Calculated properties

We ran r²SCAN on Rb4Ta3SbO12 in No. 166 and found that its conventional cell volume (hexagonal axes) is 912.6 Å³, its number of atoms in the cell is 60 and its volume per atom is 15.21 Å³.

When LaRh2Ga2 in No. 129 is calculated with r2SCAN+rVV10, the conventional cell volume (10 atoms) is 186.1 Å³.

We ran PET-OMat-S (machine-learned potential) on Ga3N2P in P31m and found that its conventional cell volume is 173.8 Å³ and its number of formula units Z is 2.

When ScVO4 in No. 13 is calculated with GGA-PBEsol, the conventional cell volume is 120.8 Å³ and the number of atoms in the cell is 12.